Simulation summary

DFT-r2SCAN run on Y4Co3 (R-3m) finished: distance to the convex hull = 95 meV/atom, E_coh = 4.38 eV per atom, electronic density of states at the Fermi level N(EF) = 0.30 per eV per atom, γ_bare = 4.90 mJ/(mol K²), mass per unit volume = 5.81 g/cc